Be(10-10)/Mg2SiO4(100); r2SCAN+rVV10; minimum distance across the interface d_min: 1.65 angstrom; interfacial dipole energy: 1.95 eV
TiSi(001)/InGaSb2(100) [zincblende (110)]; r2SCAN+rVV10; minimum distance across the interface d_min: 2.67 angstrom; interfacial dipole energy: -0.22 eV
F-43m GaAs(100) on P-4m2 AlGaAs2(001) [zincblende (100)], fit 4; r2SCAN+rVV10; closest atomic contact across the interface: 2.45 angstrom; dipole at the interface: -0.07 eV
Fm-3m Cu(100) on P2/c ZnWO4(110); r2SCAN+rVV10; minimum distance across the interface d_min: 1.94 angstrom; interfacial dipole energy: -1.35 eV
Fm-3m ZrN(100) on Amm2 BaTiO3(100); r2SCAN+rVV10; minimum distance across the interface d_min: 2.08 angstrom; interfacial dipole energy: -2.09 eV
TiB2(10-12)/AgGaTe2(110); r2SCAN+rVV10; minimum distance across the interface d_min: 2.08 angstrom; interfacial dipole energy: -1.09 eV
YPd3(110)/ZnSiAs2(101); r2SCAN+rVV10; minimum distance across the interface d_min: 2.36 angstrom; interfacial dipole energy: -0.673 eV
Ti2InN(0001)/BAs(110); r2SCAN+rVV10; minimum distance across the interface d_min: 2.16 angstrom; interfacial dipole energy: 0.05 eV
P42/mnm TaO2(100) on P63/mmc Li3P(10-10), fit 2; r2SCAN+rVV10; minimum distance across the interface d_min: 1.81 angstrom; interfacial dipole energy: 2.17 eV
fcc Co(100)/InF3(10-14), lattice match 2; r2SCAN+rVV10; minimum distance across the interface d_min: 2.01 angstrom; interfacial dipole energy: -3.10 eV
SiO2(100) (P41212)/AlP(110); r2SCAN+rVV10; minimum distance across the interface d_min: 1.74 angstrom
Pt2Si(100)/tetragonal PbTiO3(100); r2SCAN+rVV10; minimum distance across the interface d_min: 1.72 angstrom; interfacial dipole energy: 0.79 eV
SrSn2As2(0001)/MgO(100); r2SCAN+rVV10; minimum distance across the interface d_min: 3.44 angstrom; interfacial dipole energy: 0.229 eV
Mo3Si(100)/Bi4Ge3O12(100); r2SCAN+rVV10; minimum distance across the interface d_min: 1.99 angstrom; interfacial dipole energy: -0.61 eV
ZnTe(110)/Cu2O(110); r2SCAN+rVV10; minimum distance across the interface d_min: 1.99 angstrom
Sb(0001)/Sc4C3(110); r2SCAN+rVV10; minimum distance across the interface d_min: 2.15 angstrom
TiO2(110) (P42/mnm)/Si(111); r2SCAN+rVV10; minimum distance across the interface d_min: 1.70 angstrom
Ca(111)/Tm2O2S(0001); r2SCAN+rVV10; minimum distance across the interface d_min: 2.30 angstrom; interfacial dipole energy: 1.05 eV
Pnma Co2Si(001) on Ama2 Sr2SnS4(010); r2SCAN+rVV10; minimum distance across the interface d_min: 2.09 angstrom; interfacial dipole energy: 0.977 eV
hexagonal Co(10-10)/Sc2Si2O7(110); r2SCAN+rVV10; minimum distance across the interface d_min: 2.09 angstrom; interfacial dipole energy: 0.770 eV
Nb3Si(100)/K3AuO(100); r2SCAN+rVV10; minimum distance across the interface d_min: 1.87 angstrom
Mg(10-10)/BeSe(110); r2SCAN+rVV10; minimum distance across the interface d_min: 2.61 angstrom; interfacial dipole energy: -0.66 eV
LaCuO3(11-20)/PrNbO4(010); r2SCAN+rVV10; minimum distance across the interface d_min: 1.99 angstrom; interfacial dipole energy: -0.41 eV
I-43d Sc4C3(100) on I23 Bi12GeO20(100); r2SCAN+rVV10; minimum distance across the interface d_min: 1.99 angstrom